Computed values

crystal, space group, functional, volume of the conventional unit cell (Z = 4) [Å³], volume per atom [Å³]
tetragonal BaWSe4, #141, DFT-HSE06, 886.6, 36.94